We ran r2SCAN+rVV10 on InAlTe2 in I4/mcm and found that its quadrupole coupling size (Al) is 0.598 MHz, its highest NQR line (Al) is 0.179 MHz, its field gradient Vzz (Te) is -14.6 ×10²¹ V/m² and its field gradient's asymmetry (Te) is 0.83.
When TcI3Br in P21/m is calculated with r2SCAN+rVV10, the quadrupole coupling size (Br) is 229 MHz and the highest NQR line (Br) is 114 MHz.
We ran r2SCAN on VRu2Rh5 in Fmm2 and found that its quadrupole coupling size (Ru) is 20.6 MHz and its highest NQR line (Ru) is 6.18 MHz.
When potassium electro-sodalite (K4Al3Si3O12) is calculated with r2SCAN, the quadrupole coupling size (O) is 4.08 MHz and the highest NQR line (O) is 1.22 MHz.
We ran r2SCAN on La2CrRh3As4 in P-4m2 and found that its quadrupole coupling size (Cr) is 6.32 MHz and its highest NQR line (Cr) is 3.16 MHz.
We ran r2SCAN on ZnSc4Se2S in P2/m and found that its quadrupole coupling size (S) is 1.25 MHz and its highest NQR line (S) is 0.661 MHz.
When NbHTeS in R3m is calculated with r2SCAN+rVV10, the quadrupole coupling size (H) is 0.045 MHz, the highest NQR line (H) is 0.034 MHz, the field gradient Vzz (Te) is -7.49 ×10²¹ V/m², the field gradient's asymmetry (Te) is 0.00, the field gradient Vzz (S) is -2.16 ×10²¹ V/m² and the field gradient's asymmetry (S) is 0.00.
We ran r2SCAN on Sc3GaS2 in Immm and found that its quadrupole coupling size (S) is 0.768 MHz and its highest NQR line (S) is 0.423 MHz.
We ran r2SCAN+rVV10 on CsGdSe4 in P4/nbm and found that its quadrupole coupling size (Gd) is 100 MHz, its highest NQR line (Gd) is 50.1 MHz, its field gradient Vzz (Se) is 54.7 ×10²¹ V/m² and its field gradient's asymmetry (Se) is 0.09.
When Sc4MgCu2Au in R-3m is calculated with r2SCAN, the quadrupole coupling size (Cu) is 8.09 MHz and the highest NQR line (Cu) is 4.04 MHz.
We ran r2SCAN on Mg4Ir7As6 in Im-3m and found that its quadrupole coupling size (As) is 9.83 MHz and its highest NQR line (As) is 4.92 MHz.
When Sr2ScAlO5 in Ima2 is calculated with r2SCAN, the quadrupole coupling size (Sc) is 34.1 MHz, the highest NQR line (Sc) is 7.23 MHz, the field gradient Vzz (Al) is -2.69 ×10²¹ V/m², the field gradient's asymmetry (Al) is 0.15, the quadrupole coupling size (Al) is 9.53 MHz and the highest NQR line (Al) is 2.85 MHz.
We ran r2SCAN on HfPdPt2 in P4/mmm and found that its quadrupole coupling size (Pd) is 107 MHz and its highest NQR line (Pd) is 32.0 MHz.
We ran r2SCAN on ScCu4ZnGa2 in R-3m and found that its quadrupole coupling size (Zn) is 0.428 MHz, its highest NQR line (Zn) is 0.128 MHz, its field gradient Vzz (Ga) is 6.67 ×10²¹ V/m², its field gradient's asymmetry (Ga) is 0.00, its quadrupole coupling size (Ga) is 27.6 MHz and its highest NQR line (Ga) is 13.8 MHz.
When NaLaPd2In4 in Amm2 is calculated with r2SCAN, the quadrupole coupling size (La) is 37.2 MHz and the highest NQR line (La) is 7.85 MHz.
When Mg2TiPd3 in P4/mmm is calculated with r2SCAN, the quadrupole coupling size (Ti) is 1.88 MHz and the highest NQR line (Ti) is 0.402 MHz.